Al2InB3P3Sb3 in P31m; r²SCAN; calculated band gap 0.81 eV
tetragonal Na$_{2}$ClF in P4/nmm; HSE; calculated band gap 6.47 eV